Simulation summary

[r2SCAN with spin-orbit coupling] rhombohedral ordered KNa₁.₅Li₀.₅Sb (space group R3m): CB-edge spin splitting Δ_c from r2SCAN = 0.000 meV, r²SCAN spin-splitting energy ΔE at the VBM = 0.000 meV, r²SCAN valence-band split-off gap Δ_so = 0.547 eV, CBM k-linear spin-splitting strength (r2SCAN+SOC) = 0.01 eV Å, linear-in-k spin-splitting parameter of the valence band edge from r²SCAN = 0.00 eV Å
[r2SCAN with spin-orbit coupling] tetragonal LiAgGa₂Te₄ (space group I4̄): CB-edge spin splitting Δ_c from r2SCAN = 0.000 meV, CBM Rashba splitting parameter calculated with r²SCAN = 0.02 eV Å, valence-band-edge valley splitting calculated with r²SCAN = 0.000 meV
[r2SCAN with spin-orbit coupling] Pt3SeSBr2 (space group Imm2): CB-edge spin splitting Δ_c from r2SCAN = 46 meV, r²SCAN spin-splitting energy ΔE at the VBM = 0.000 meV, linear-in-k spin-splitting parameter of the valence band edge from r²SCAN = 0.01 eV Å, valence-band-edge valley splitting calculated with r²SCAN = 0.000 meV